DFT results

CaZrN2 [R-3m] was studied in hybrid DFT (HSE06), where its bulk modulus K equals 178 GPa.
HfPt2Se6 [R-3] was studied in r2SCAN+D3(BJ), where its E_form equals -0.7 eV per atom.
Within DFT (r2SCAN), Au2In3Ga [P-4m2] is found to have an average interband dielectric loss factor ε″ over the 800–2500 nm band of 37.
Within r2SCAN + SOC, BaCaSn [Pnma] (remark: The undoped crystal's own electrons and holes change the coefficient by 10 μV/K or more up to 10¹⁹ per cm³ at 600 K and up to 10²⁰ at 900 K, and the second set's often at heavier doping and lower temperature too. Those values, of which some even have their sign reversed, hang on the gap, and on giving electrons and holes the same relaxation time. r2SCAN usually makes a gap too narrow. HSE06 gives these bands a gap of 0.57 eV) is found to have an intrinsic electrical conductivity in the a direction divided by the relaxation time at room temperature of 0.00020 ×10¹⁸ per Ω m s, an intrinsic electrical conductivity in the a direction divided by the relaxation time at 600 K of 0.043 ×10¹⁸ per Ω m s, an intrinsic electrical conductivity in the a direction divided by the relaxation time at 900 K of 0.32 ×10¹⁸ per Ω m s, an intrinsic b-axis conductivity per unit relaxation time (σ_b/τ) at room temperature of 0.00060 ×10¹⁸ per Ω m s, an intrinsic b-axis conductivity per unit relaxation time (σ_b/τ) at T = 600 K of 0.14 ×10¹⁸ per Ω m s and an intrinsic b-axis conductivity per unit relaxation time (σ_b/τ) at T = 900 K of 1.0 ×10¹⁸ per Ω m s.